Calculated properties

With DFT (LDA), we obtain for Mn2SeTe [Cm] a magnetic moment of 0.00 μB/formula unit.

Calculations on ScHfCr4 [F222] with DFT-r2SCAN yield a magnetic moment of 0.00 μB/formula unit.

With DFT-r2SCAN, we obtain for AlBeCu6 [Fm-3m] a magnetic moment of 0.00 μB/formula unit.

Calculations on Al3VSr2O8 [P21] with DFT-r2SCAN (remark: another spin order may be lower) yield a magnetic moment of 2.00 μB/formula unit.

Calculations on Fe2SrSiO5 [P21/m] with r2SCAN+U (remark: the magnetic order is undecided) yield a magnetic moment of 1.00 μB/formula unit.

With HISS, we obtain for Ni3PtFe2Mn4 [P4mm] (remark: doubtful: the run may have ended in a false, metastable or unconverged electronic or spin state; another spin order may be lower) a magnetic moment of 21.13 μB/formula unit.

With DFT-r2SCAN, we obtain for VCrTe4 [P2/m] a magnetic moment of 5.03 μB/formula unit.

Calculations on Zr2Tl2N [P-3m1] with r2SCAN+rVV10 yield a magnetic moment of 0.00 μB/formula unit.

Calculations on PtNi3N [Pm-3m] with DFT-PBEsol yield a magnetic moment of 0.00 μB/formula unit.

Calculations on Sc5Pb3 [P63/mcm] with r2SCAN+D3 yield a magnetic moment of 0.38 μB/formula unit.

With DFT-PBEsol, we obtain for MgCuO2 [R-3m] a magnetic moment of 0.00 μB/formula unit.

With r2SCAN+rVV10, we obtain for LuSbPo3 [Pnma] a magnetic moment of 0.00 μB/formula unit.

With DFT-r2SCAN, we obtain for SmZr2F11 [Ibam] (remark: 4f moments left out) a magnetic moment of 0.00 μB/formula unit.

Calculations on AlFe3 [Fm-3m] with vdW-DF-cx yield a magnetic moment of 5.86 μB/formula unit.

With PBE+U, we obtain for Cu4EuP2 [P42/mnm] (remark: another spin order may be lower) a magnetic moment of 6.94 μB/formula unit.

With DFT-r2SCAN, we obtain for Mg2SrBa5Si4O16 [C2/m] a magnetic moment of 0.00 μB/formula unit.

With DFT-r2SCAN, we obtain for Ca2BC3N3 [Imm2] a magnetic moment of 0.00 μB/formula unit.

Calculations on Ru2Sm5 [C2/c] with DFT-r2SCAN (remark: 4f moments left out) yield a magnetic moment of 0.00 μB/formula unit.

With DFT-r2SCAN, we obtain for ZrGeO4 [Cmmm] a magnetic moment of 0.00 μB/formula unit.

Calculations on ZnMnHf [Ama2] with RPBE (remark: another spin order may be lower) yield a magnetic moment of 1.97 μB/formula unit.

Calculations on Ru4CuPb3O14 [R-3m] with DFT-r2SCAN (remark: the magnetic order is undecided) yield a magnetic moment of 2.99 μB/formula unit.

With rev-vdW-DF2, we obtain for MgBiSiF9 [R3c] a magnetic moment of 0.00 μB/formula unit.

Calculations on Co12W [Im-3] with optB88-vdW (remark: another spin order may be lower) yield a magnetic moment of 15.23 μB/formula unit.

With DFT-r2SCAN, we obtain for GaHg2CuSe4 [I-42m] a magnetic moment of 0.00 μB/formula unit.

With DFT-PBE, we obtain for GdO [R3m] a magnetic moment of 0.00 μB/formula unit.

Calculations on Pt2K [Fd-3m] with DFT-r2SCAN yield a magnetic moment of 0.00 μB/formula unit.

With DFT-r2SCAN, we obtain for NiZn2Al [P3m1] a magnetic moment of 0.00 μB/formula unit.

Calculations on RhSbSe [P213] with r2SCAN+rVV10 yield a magnetic moment of 0.00 μB/formula unit.

Calculations on GdSbS [P4/nmm] with DFT-r2SCAN yield a magnetic moment of 0.00 μB/formula unit.

Calculations on Ni2ZrY [P21/m] with DFT-r2SCAN yield a magnetic moment of 0.00 μB/formula unit.

Calculations on NbTi4Ca4NaSi5O25 [P1] with r2SCAN+U yield a magnetic moment of 0.00 μB/formula unit.

Calculations on double hexagonal close-packed FeH with DFT-r2SCAN yield a magnetic moment of 2.59 μB/formula unit.